{"compound": "MgZrAu2Ga2", "space_group": "P-6m2, No. 187", "method": "r2SCAN", "E_above_hull [meV atom⁻¹]": 8, "cohesive energy E_c [eV/atom]": 3.89, "DOS(E_F) [per eV per atom]": 0.25, "unrenormalized Sommerfeld coefficient γ_0 [mJ/(mol K²)]": 3.60, "density ρ [g/cm³]": 9.89, "formation energy with SOC [eV/atom]": -0.591}
{"compound": "Ba3InAlSi2", "space_group": "Imm2, No. 44", "method": "r2SCAN", "E_above_hull [meV atom⁻¹]": 31, "cohesive energy E_c [eV/atom]": 3.55, "DOS(E_F) [per eV per atom]": 0.39, "unrenormalized Sommerfeld coefficient γ_0 [mJ/(mol K²)]": 6.51, "density ρ [g/cm³]": 4.41}
{"compound": "SrNi2Zn2", "space_group": "I4/mmm, No. 139", "method": "r2SCAN", "E_above_hull [meV atom⁻¹]": 105, "cohesive energy E_c [eV/atom]": 2.93, "DOS(E_F) [per eV per atom]": 0.47, "unrenormalized Sommerfeld coefficient γ_0 [mJ/(mol K²)]": 5.55, "density ρ [g/cm³]": 6.42}
{"compound": "Hf0.69Sc0.31OxNy glass (N/(N+O) = 0.23)", "method": "r2SCAN+rVV10", "remark": "a learned potential made the glass", "vibrational entropy S_vib at 300 K [k_B per atom]": 2.39, "energy of zero-point motion [meV atom⁻¹]": 67.7}
{"compound": "BaGdZn2Ge2", "space_group": "P63/mmc, No. 194", "method": "r2SCAN, quasi-harmonic to first order, at constant pressure, with the electrons' part, if any", "heat capacity at constant pressure at 300 K (r2SCAN) [J/(mol K)]": 148.2}
{"compound": "CaLa2Pd", "space_group": "Pnma", "method": "r2SCAN", "E_above_hull [meV atom⁻¹]": 27, "cohesive energy E_c [eV/atom]": 3.93, "DOS(E_F) [per eV per atom]": 0.73, "unrenormalized Sommerfeld coefficient γ_0 [mJ/(mol K²)]": 6.88, "density ρ [g/cm³]": 5.41}
{"compound": "BaSrSi", "space_group": "F-43m, No. 216", "method": "PBEsol", "lowest ω_opt(Γ) (< 0 if imaginary) [cm^-1]": 97.57, "average linear CTE at 300 K [ppm/K]": 14.96, "Grüneisen parameter at 300 K": 1.084, "constant-pressure heat capacity (Cp) at 300 K [J/(mol K)]": 73.83, "S(298.15 K) [J/(mol K)]": 133.11}
{"compound": "D022 niobium trialuminide (NbAl3)", "method": "r2SCAN", "lowest ω_opt(Γ) (< 0 if imaginary) [cm^-1]": 175.0, "average linear CTE at 300 K [ppm/K]": 8.300, "in-plane (⊥ c) coefficient of linear thermal expansion at 300 K [ppm/K]": 7.737, "linear thermal expansivity along c at 300 K [ppm/K]": 9.425, "Grüneisen parameter at 300 K": 1.487, "constant-pressure heat capacity (Cp) at 300 K [J/(mol K)]": 87.84}
{"compound": "Ba2LaTi3O9", "space_group": "Cmmm, No. 65", "method": "r2SCAN+U", "E_above_hull [meV atom⁻¹]": 0.0, "DOS(E_F) [per eV per atom]": 0.15, "unrenormalized Sommerfeld coefficient γ_0 [mJ/(mol K²)]": 5.4, "density ρ [g/cm³]": 6.16}
{"compound": "Ag5OF5", "space_group": "C2/m, No. 12", "method": "r2SCAN", "E_above_hull [meV atom⁻¹]": 63, "cohesive energy E_c [eV/atom]": 2.96, "DOS(E_F) [per eV per atom]": 0.30, "unrenormalized Sommerfeld coefficient γ_0 [mJ/(mol K²)]": 7.8, "density ρ [g/cm³]": 6.54}
{"compound": "La2RuAg", "space_group": "Amm2, No. 38", "method": "r2SCAN", "E_above_hull [meV atom⁻¹]": 31, "cohesive energy E_c [eV/atom]": 4.52, "DOS(E_F) [per eV per atom]": 0.49, "unrenormalized Sommerfeld coefficient γ_0 [mJ/(mol K²)]": 4.64, "density ρ [g/cm³]": 7.68}
{"compound": "BaSrNiSbO6", "space_group": "F-43m, No. 216", "method": "PBEsol+DMFT", "Sommerfeld coefficient γ [mJ/(mol K²)]": 10.42}
{"compound": "CaAl12", "space_group": "I4/mmm", "method": "r2SCAN", "E_above_hull [meV atom⁻¹]": 40, "cohesive energy E_c [eV/atom]": 3.52, "DOS(E_F) [per eV per atom]": 0.39, "unrenormalized Sommerfeld coefficient γ_0 [mJ/(mol K²)]": 11.8, "density ρ [g/cm³]": 2.63}
{"compound": "WRu2Al", "space_group": "P4/mmm", "method": "PBEsol+DMFT", "Sommerfeld coefficient γ [mJ/(mol K²)]": 5.764}
{"compound": "K2SrZn3F12", "space_group": "R-3m, No. 166", "method": "r2SCAN", "E_above_hull [meV atom⁻¹]": 35, "cohesive energy E_c [eV/atom]": 3.72, "DOS(E_F) [per eV per atom]": 0.22, "unrenormalized Sommerfeld coefficient γ_0 [mJ/(mol K²)]": 9.2, "density ρ [g/cm³]": 3.76}
{"compound": "InScO3", "space_group": "P63/mmc, No. 194", "method": "PET-OMAD-S (machine-learned potential)", "S(298.15 K) [J/(mol K)]": 99.25}